CaICl2 (P-1) was studied in r²SCAN+rVV10, where its electric field gradient Vzz at Ca equals 1.48 ×10²¹ V/m², its EFG asymmetry (Ca) equals 0.04, its modulus of the calcium nuclear quadrupole coupling e²Qq/h equals 1.46 MHz, its highest ν_NQR(Ca) equals 0.313 MHz, its electric field gradient Vzz at I equals 145 ×10²¹ V/m² and its EFG asymmetry (I) equals 0.02.

Within derived from HSE06, and from the study of self-trapping (r²SCAN, with the carrier's self-interaction removed), with any spin-orbit correction, Zn2(NH2)F3 (Pmn21) is found to have a calculated band gap (including any spin-orbit correction) minus the self-trapped hole level depth of 2.81 eV.

Within r²SCAN+rVV10, C26H28O4 (P-1) is found to have an electron effective mass m* of 6.20 m_e.

F on O's site in Mg2Te2O7 (Cm) (site 4b at 0.39 0.19 0.68) was studied in r²SCAN with HSE06 band edges, where its zero-phonon energy for electron capture at a centre of charge 0 equals 2.29 eV, its structural relaxation energy after a defect of charge 0 captures an electron equals 1.50 eV, its average phonon energy ⟨ħω⟩ for electron trapping at a defect of charge 0 equals 57 meV, its lower bound to the Huang-Rhys S factor for electron capture at a centre in charge state 0 equals 26.3, its classical barrier for nonradiative electron capture in the 0 charge state equals 0.11 eV and its luminescence band maximum for radiative capture of an electron by the defect with charge 0 equals 0.80 eV.

Within r2SCAN meta-GGA, Zr4TiNi (No. 124) is found to have a crystallographic density Dx of 6.46 g/cm³.

Within r2SCAN meta-GGA, TiMnRhAl (No. 119) is found to have a site-averaged Mn spin moment (incl. induced contributions) of 3.83 Bohr magnetons.

Within r2SCAN meta-GGA, BaNi9P5 (No. 194) is found to have an electric field gradient Vzz at Ba of -2.44 ×10²¹ V/m², an EFG asymmetry (Ba) of 0.00, a modulus of the barium nuclear quadrupole coupling e²Qq/h of 13.9 MHz and a highest ν_NQR(Ba) of 6.96 MHz.

Rb2Pb4O7 (No. 2) was studied in r2SCAN meta-GGA, where its hole mass 6° off the (010) normal equals 0.81 m_e, its hole mass 6° off the ab-plane normal equals 4.1 m_e and its mh* (∥ a) equals 6.7 m_e.